With r2SCAN+rVV10, we obtain for orthorhombic ordered Mg0.25Hg0.75Te in Pmn21, No. 31 a calculated lowest direct bandgap of 0.45 eV and a calculated Eg^SOC of 0.21 eV. With HSE06, we obtain for K2SnSe2S in C2/m a calculated lowest direct bandgap of 2.88 eV and a calculated Eg^SOC of 2.82 eV. With HSE06, we obtain for NaHfVSe4 in Cm a calculated lowest direct bandgap of 1.04 eV. With BLYP, we obtain for scheelite-type barium tungsten oxide in I41/a, No. 88 a calculated lowest direct bandgap of 4.64 eV. With HSE06, we obtain for C11H17N5O in P-1 a calculated lowest direct bandgap of 6.27 eV and a calculated Eg^SOC of 6.25 eV. Calculations on trigonal Zn2CaP2 in P-3m1, No. 164 with BLYP yield a calculated lowest direct bandgap of 0.81 eV. With HSE06, we obtain for MgGeP2 in I-42d a calculated lowest direct bandgap of 2.11 eV, a mass density of 2.99 g/cc and an energy above the lowest-energy combination of other phases of 3 meV per atom. In the lab, MgGeP2 (sphalerite, F-43m) shows a band gap of 2.0 eV and a density of 2.92 g/cm³ (298 K, X-ray). Calculations on monoclinic MgPbCa2Te4 in P2/m, No. 10 with r2SCAN+rVV10 yield a calculated lowest direct bandgap of 2.43 eV and a calculated Eg^SOC of 1.86 eV. Calculations on triclinic RuTlH2Cl8 in P-1, No. 2 with HSE06 yield a calculated lowest direct bandgap of 2.03 eV. Calculations on Tb2TiO5 in Pnma with r²SCAN (remark: 4f levels left out) yield a calculated lowest direct bandgap of 3.99 eV. With HSE06, we obtain for triclinic GaPOSe3 in P1, No. 1 a calculated lowest direct bandgap of 3.17 eV and a calculated Eg^SOC of 2.98 eV. Calculations on monoclinic NiNa2F5 in C2/c, No. 15 with HSE06 yield a calculated lowest direct bandgap of 3.77 eV. With HSE06, we obtain for trigonal RuTlTeO6 in P312, No. 149 a calculated lowest direct bandgap of 1.38 eV. Calculations on tetragonal AgBaSF in P4/nmm, No. 129 with GW (G0W0 from r2SCAN) yield a calculated lowest direct bandgap of 2.83 eV, a Z_VBM of 0.77, a quasiparticle weight at the conduction band minimum of 0.81, a calculated Eg^SOC of 2.82 eV and a calculated SOC-corrected minimum direct gap of 2.82 eV. Calculations on AgPtRhO4 in Imma with HSE06 yield a calculated lowest direct bandgap of 2.38 eV, a calculated Eg^SOC of 2.30 eV and a calculated SOC-corrected minimum direct gap of 2.44 eV. Calculations on tetragonal ZnCuAgGeTe4 in I-4, No. 82 with HSE06 yield a calculated lowest direct bandgap of 0.35 eV.